Computed values

- UBr₂Cl (P2₁/m, No. 11): r2SCAN+rVV10 incompressibility 37 GPa
- GaAl₂P₂As (I-4m2, No. 119): GGA-PBEsol incompressibility 81 GPa
- TiZr₂NbN₄ (P-6m2, No. 187): GGA-PBEsol incompressibility 285 GPa
- Rb3AuHg2Pb2 (C2/m): r2SCAN+rVV10 incompressibility 17 GPa
- Mn2CoNi (Fm-3m): r²SCAN incompressibility 183 GPa
- CdHgSe₂ (P3m1, No. 156): GGA-PBEsol incompressibility 52 GPa
- RbTaOF₄ (C2/m, No. 12): r2SCAN+rVV10 incompressibility 44 GPa
- chalcopyrite lithium gallium diselenide: GGA-PBEsol incompressibility 39 GPa
- Ga₂AlP₃ (P3m1, No. 156): GGA-PBEsol incompressibility 86 GPa
- ScMoB₃ (Cmcm, No. 63): r²SCAN incompressibility 249 GPa
- Ti₃Al₂C₄ (R-3m, No. 166): r²SCAN incompressibility 207 GPa
- ScHf2Ta2N4 (R-3m): r²SCAN incompressibility 266 GPa
- TiMoCu₂ (P-6m2, No. 187): EAM (force field) (remark: doubtful: it relaxed to a cell whose proportions differ from the given one's by over 8%) incompressibility 88 GPa
- boron antimonide (BSb) (F-43m, No. 216): DFT-LDA incompressibility 111 GPa
- CsNaF₂ (P4/mmm, No. 123): GGA-PBEsol incompressibility 30 GPa
- KCoO₂ (Cmcm, No. 63): r2SCAN+rVV10 incompressibility 44 GPa